{"formula": "Pt5GeSi", "sg": "P4/mmm", "xc": "r2SCAN meta-GGA", "electric field gradient V_zz at Ge [×10²¹ V/m²]": 2.08, "asymmetry parameter η of the Ge EFG tensor": 0.00, "Ge quadrupolar coupling constant C_Q (absolute value) [MHz]": 9.85, "highest pure quadrupole resonance frequency of germanium [MHz]": 1.64, "asymmetry parameter η of the Si EFG tensor": 0.00}
{"formula": "RbCuCl3 (100) surface", "sg": "C2/c", "case": "RbCl-terminated, with Cl beneath, from the bulk band edges", "xc": "HSE06 hybrid DFT", "CBM depth below vacuum [eV]": 4.01}
{"formula": "Bi6SbO12", "sg": "R-3", "xc": "r2SCAN meta-GGA", "hyperbolic window width [eV]": 0.00, "average interband contribution to Im(ε) in the 800–2500 nm range": 1.7}
{"formula": "LiAcMgPt2", "sg": "I-4m2", "xc": "r2SCAN meta-GGA", "per-atom electron population of the occupied Ac(6d) states": 2.2, "Ac 6d-band center vs. E_F (occupied states) [eV]": -3.10, "per-atom electron population of the occupied Ac(5f) states": 0.5, "Ac 5f-band center vs. E_F (occupied states) [eV]": -2.84, "per-atom electron population of the occupied Pt(5d) states": 9.2, "Pt 5d-band center vs. E_F (occupied states) [eV]": -3.13}
{"formula": "Cu4SiP8", "sg": "I41/a", "xc": "r²SCAN + spin-orbit coupling", "remark": "The undoped crystal's own electrons and holes change the coefficient by 10 μV/K or more up to 10¹⁸ per cm³ at 900 K, and the second set's often at heavier doping and lower temperature too. Those values hang on the gap, and on giving electrons and holes the same relaxation time. r2SCAN usually makes a gap too narrow. HSE06 gives these bands a gap of 1.91 eV", "undoped Seebeck coefficient at 900 K [uV/K]": -118}
{"formula": "Zn3GaAlO6", "sg": "R3m", "xc": "r²SCAN+D4", "ΔH_f [eV per atom]": -2.07}
{"formula": "C13H21BrN2O", "sg": "P-1", "xc": "r²SCAN+rVV10", "average Bader volume per C atom [Å3]": 9.5, "average Bader volume per H atom [Å3]": 6.1, "average Bader volume per O atom [Å3]": 19.8, "average Bader volume per N atom [Å3]": 11.0, "average Bader volume per Br atom [Å3]": 41.7}
{"formula": "CsTl2MgF5", "sg": "Immm", "xc": "r²SCAN shifted to the HSE06 gap", "static index of refraction (electronic only)": 1.75, "clamped-ion dielectric permittivity ε(∞)": 3.06, "n(589 nm)": 1.79, "static electronic birefringence": 0.053, "Δn(589 nm)": 0.067, "V-number": 28}
{"formula": "NaBa2Nb5O15", "sg": "P4bm", "xc": "HSE06 hybrid DFT", "computed energy gap [eV]": 4.02, "experiment": "NaBa2Nb5O15 (Cmm2): band gap = 3.47 eV (single crystal, indirect, undoped polydomain crystal, grown from Na-poor composition, optical absorption)"}
{"formula": "LiIrF6", "sg": "R-3", "case": "Mössbauer signal from 193Ir nuclei", "xc": "r2SCAN meta-GGA", "δ(Ir) relative to metallic Ir [mm/s]": -0.45}
{"formula": "Na3MgMn2O6", "sg": "P1", "xc": "HSE06 hybrid DFT", "computed energy gap [eV]": 2.47}
{"formula": "Y2RuIrGa", "sg": "Imm2", "xc": "r2SCAN meta-GGA", "(ρλ)_max (worst transport axis) [×10⁻¹⁶ Ω m²]": 27.5}
{"formula": "RuO2F2", "sg": "P4_12_12", "xc": "r2SCAN meta-GGA", "L* (CIELAB colour)": 64, "redness (a*)": 0.00, "CIELAB b* (+ yellow, − blue)": -3, "C* (CIELAB color)": 3}
{"formula": "FrLi3S2", "sg": "P-3m1", "case": "ε_biax = +1% in the (10-10) plane", "xc": "PET-MAD-S 1.6 (machine-learned potential)", "atomic volume [Å^3/atom]": 33.8}
{"formula": "K2Ag2GeBr6", "sg": "C2/m", "xc": "HSE06 hybrid DFT", "computed energy gap [eV]": 2.69}
{"formula": "KYbSe2", "sg": "R-3m", "xc": "r²SCAN+rVV10", "unscreened plasma frequency [eV]": 1.33, "√⟨v_F²⟩ [×10⁵ m/s]": 1.42, "bulk resistivity × electron mean free path [×10⁻¹⁶ Ω m²]": 59.5, "smallest principal plasma frequency [eV]": 0.30, "maximum plasma frequency [eV]": 1.62, "ρ × λ (best axis) [×10⁻¹⁶ Ω m²]": 40.7}
{"formula": "CdPdF6", "sg": "R-3", "case": "Li-for-Cd substitution", "xc": "r²SCAN with HSE06 band edges", "remark": "further charges may be stable", "zero-phonon transition energy for electron capture by the q = 0 defect [eV]": 2.72, "E_rel (e⁻ capture at q = 0) [eV]": 0.72, "mean energy of the phonons coupled to electron capture by a center of charge 0 [meV]": 53, "lower limit of the Huang-Rhys parameter for electron capture at q = 0": 13.5, "classical barrier height E_b for radiationless electron capture at defect charge 0 [eV]": 1.40, "E_em (radiative e⁻ capture, initial charge 0) [eV]": 2.01}
{"formula": "MgFe3Cr8O16", "sg": "P-4m2", "case": "T = 600 K", "xc": "r²SCAN+U", "Λ_median of heat-carrying phonons [nm]": 67, "median phonon group velocity (heat-carrying modes) [km/s]": 3.9, "median lifetime of heat-carrying phonons [ps]": 16}
{"formula": "AgCu2PS4", "sg": "Pmn2_1", "xc": "r²SCAN+rVV10", "lattice thermal conductivity along the a axis at 300 K from the Boltzmann transport equation with r2SCAN [W/mK]": 1.31, "lattice thermal conductivity along the b axis at 300 K (BTE, r2SCAN) [W/mK]": 1.30, "lattice contribution to the c-axis thermal conductivity at 300 K from Boltzmann transport theory at the r2SCAN level [W/mK]": 1.27, "phonon MFP at 50% of cumulative κ_L at 300 K from the Boltzmann transport equation with r2SCAN [nm]": 56.2, "Tr(κ_L)/3 of the isotopically pure material at 300 K (BTE, r2SCAN functional) [W/mK]": 1.30, "4-phonon to total scattering rate ratio for heat-carrying modes (phonon BTE, r2SCAN, 300 K) [%]": 22.5}
{"formula": "Pd4Pt2Au", "sg": "C2/m", "xc": "r2SCAN meta-GGA", "elastic constant C46 [GPa]": 5.3}
{"formula": "amorphous Al58Sc22Si20 oxide", "xc": "r²SCAN+rVV10", "remark": "a learned potential made the glass", "mass density [g/cm^3]": 3.085, "E-modulus [GPa]": 126.592, "mean cationic coordination number ⟨CN⟩": 4.655, "average nearest-neighbor bond length [Å]": 1.856, "energy of formation [eV per atom]": -3.282}
{"formula": "KMgHF2", "sg": "Pmma", "xc": "HSE06 hybrid DFT", "computed smallest direct band-gap energy E_g,dir [eV]": 6.16}
{"formula": "paulmooreite (Pb2As2O5)", "xc": "r2SCAN meta-GGA", "electron band mass [m₀]": 1.50}
{"formula": "Na2AuSn3", "sg": "P63/mmc", "xc": "r2SCAN meta-GGA", "Fermi-level density of states [per eV per atom]": 0.14}
{"formula": "La6O8Se", "sg": "R-3", "xc": "r2SCAN meta-GGA", "ΔH_f [eV per atom]": -3.51}
{"formula": "Rb2NbF6", "sg": "P-3m1", "xc": "r2SCAN meta-GGA", "mean-field ordering temperature [K]": 7.3, "Weiss constant θ [K]": -7.1, "bandwidth of the spin-wave dispersion [meV]": 3.8, "fastest spin-wave speed [km/s]": 2.6, "lowest spin-wave speed c_min [km/s]": 0.26}
{"formula": "AlN", "case": "H in an interstitial position, at the defect's most favorable μ limit", "xc": "r²SCAN with HSE06 band edges", "charge-state +1 formation energy (E_F at the VB maximum) [eV]": -0.18, "charge-state 0 formation energy (E_F at the VB maximum) [eV]": 3.68, "charge-state -1 formation energy (E_F at the VB maximum) [eV]": 6.21}
{"formula": "Ba2Be2O(BO3)2", "sg": "P-6c2", "xc": "HSE06 hybrid DFT", "computed smallest direct band-gap energy E_g,dir [eV]": 5.75, "computed band gap with SOC [eV]": 5.53}
{"formula": "Ca2IrAu3Ga4", "sg": "P-4m2", "xc": "r2SCAN meta-GGA", "avg. Bader charge (Ca) [e]": 1.45, "avg. Bader charge (Ir) [e]": -0.92, "avg. Bader charge (Au) [e]": -1.15, "avg. Bader charge (Ga) [e]": 0.36}
{"formula": "K2PtSe2", "sg": "Immm", "xc": "strained cells' stresses (r²SCAN+rVV10)", "input longitudinal modulus for the AMSET calculation [GPa]": 62}
{"formula": "Zr3O", "sg": "Cmmm", "xc": "r2SCAN meta-GGA", "lowest principal value of ρ_e-ph at 300 K from r2SCAN with any correction for spin-orbit interaction [uOhm cm]": 16.84}
{"formula": "KLi3B4O8", "sg": "R-3", "xc": "r2SCAN meta-GGA", "ΔH_f [eV per atom]": -2.54}